First-principles data

Q: What does r2SCAN+rVV10, against HSE06's band edges give for Sn substituting for S in cubic ordered Hg0.25Cd0.75S in P-43m?
A: The defect PL peak position is 0.00 eV and the classical energy barrier to non-radiative capture at the defect is 0.00 eV.